β-RbSiH$_3$ was studied in r²SCAN, where its vibrational entropy S$_{vib}$ at T = 50 K equals 19.5 J/(mol K), its vibrational entropy S$_{vib}$ at T = 100 K equals 46.0 J/(mol K), its vibrational entropy S$_{vib}$ at T = 200 K equals 84.0 J/(mol K), its vibrational entropy S$_{vib}$ at T = 298 K equals 111.5 J/(mol K), its vibrational entropy S$_{vib}$ at T = 600 K equals 170.0 J/(mol K) and its vibrational entropy S$_{vib}$ at T = 1000 K equals 222.5 J/(mol K).
Within PBEsol+DMFT, tantalum vanadium tin selenide (Ta$_2$VSnSe$_8$) in P3m1 (-1% uniaxial strain along [11-20]) is found to have an electronic specific-heat coefficient γ of 25.07 mJ/(mol K²).
NiAg$_2$Cu$_4$ intermetallic in Cm was studied in PBEsol+DMFT, where its electronic specific-heat coefficient γ equals 8.575 mJ/(mol K²).
Cu$_3$SbSe$_4$ in P-43m was studied in r²SCAN, where its heat capacity at 50 K and constant volume equals 78.4 J/(mol K), its heat capacity at 100 K and constant volume equals 144.0 J/(mol K), its heat capacity at 200 K and constant volume equals 182.4 J/(mol K), its heat capacity at 298 K and constant volume equals 191.2 J/(mol K), its heat capacity at 600 K and constant volume equals 197.6 J/(mol K) and its heat capacity at 1000 K and constant volume equals 199.2 J/(mol K). Experimentally, Cu3SbSe4 (I-42m) has a heat capacity of 201 J/(mol K) (298 K).
Within a learned potential, harmonic, on a structure that the potential relaxed and DFT didn't, Ag2NiMnO4 in P2/c is found to have an upper edge divided by lower edge of the lowest-frequency gap in the phonon spectrum computed with a machine-learning force field (1 without a gap) of 1, a vibrational zero-point energy calculated with a machine learning force field of 63.1 meV atom⁻¹ and a MLIP vibrational entropy S$_{vib}$ at 298 K of 168.0 J/(mol K).
STAS (Sr$_3$Al$_3$TaSi$_2$O$_{14}$) was studied in r²SCAN, where its vibrational entropy S$_{vib}$ at T = 50 K equals 28 J/(mol K), its vibrational entropy S$_{vib}$ at T = 100 K equals 104 J/(mol K), its vibrational entropy S$_{vib}$ at T = 200 K equals 267 J/(mol K), its vibrational entropy S$_{vib}$ at T = 298 K equals 409 J/(mol K), its vibrational entropy S$_{vib}$ at T = 600 K equals 731 J/(mol K) and its vibrational entropy S$_{vib}$ at T = 1000 K equals 1003 J/(mol K).
TaCo$_4$Al$_3$ intermetallic in I4/mmm was studied in r²SCAN, where its hull distance equals 26 meV atom⁻¹, its atomisation energy per atom equals 5.20 eV/atom, its density of states at the Fermi energy equals 0.25 per eV per atom, its γ$_{band}$ equals 4.64 mJ/(mol K²), its calculated density equals 8.47 g/cm^3 and its energy of formation including the spin-orbit interaction equals -0.495 eV/atom.
rubidium platinum neptunium sulfide (RbPtNp$_2$S$_4$) in Cmcm was studied in r²SCAN, where its hull distance equals 67 meV atom⁻¹, its atomisation energy per atom equals 5.04 eV/atom, its density of states at the Fermi energy equals 0.33 per eV per atom, its γ$_{band}$ equals 6.24 mJ/(mol K²), its calculated density equals 7.45 g/cm^3 and its energy of formation including the spin-orbit interaction equals -1.617 eV/atom.
Within r²SCAN, calcium lanthanum zirconium oxide (CaLa$_2$ZrO$_6$) in R3 is found to have a heat capacity at 50 K and constant volume of 37 J/(mol K), a heat capacity at 100 K and constant volume of 94 J/(mol K), a heat capacity at 200 K and constant volume of 171 J/(mol K), a heat capacity at 298 K and constant volume of 206 J/(mol K), a heat capacity at 600 K and constant volume of 237 J/(mol K) and a heat capacity at 1000 K and constant volume of 245 J/(mol K).
Within r²SCAN, Ti4Cr2Si5 in Ibam is found to have a hull distance of 18 meV atom⁻¹, an atomisation energy per atom of 5.09 eV/atom, a density of states at the Fermi energy of 0.51 per eV per atom, a γ$_{band}$ of 13.3 mJ/(mol K²) and a calculated density of 4.77 g/cm^3.
MgTa$_5$Ir$_6$ intermetallic in Immm was studied in r²SCAN, where its hull distance equals 5 meV atom⁻¹, its atomisation energy per atom equals 7.67 eV/atom, its density of states at the Fermi energy equals 0.30 per eV per atom, its γ$_{band}$ equals 8.4 mJ/(mol K²), its calculated density equals 18.38 g/cm^3 and its energy of formation including the spin-orbit interaction equals -0.655 eV/atom.
LaNi5P3 in Cmcm was studied in r²SCAN, where its hull distance equals 0.0 meV atom⁻¹, its atomisation energy per atom equals 5.01 eV/atom, its density of states at the Fermi energy equals 0.64 per eV per atom, its γ$_{band}$ equals 13.50 mJ/(mol K²) and its calculated density equals 7.25 g/cm^3.
lanthanum gallium germanide (La$_6$Ga$_2$Ge) in Immm was studied in r²SCAN, where its hull distance equals 88 meV atom⁻¹, its atomisation energy per atom equals 4.18 eV/atom, its density of states at the Fermi energy equals 0.87 per eV per atom, its γ$_{band}$ equals 18.45 mJ/(mol K²) and its calculated density equals 6.20 g/cm^3.
LaCoAs2 in Cmmm was studied in r²SCAN, where its hull distance equals 105 meV atom⁻¹, its atomisation energy per atom equals 4.52 eV/atom, its density of states at the Fermi energy equals 0.45 per eV per atom, its γ$_{band}$ equals 4.20 mJ/(mol K²) and its calculated density equals 7.01 g/cm^3.
ordered Zr$_{0.25}$Ti$_{0.75}$TaSi in I4mm was studied in PBEsol+DMFT, where its electronic specific-heat coefficient γ equals 4.767 mJ/(mol K²).
Within r²SCAN, quasi-harmonic to first order, at constant pressure, with the electrons' part, if any, L12 Fe$_3$Ga is found to have a C$_P$ (r²SCAN, T = 300 K) of 95.2 J/(mol K).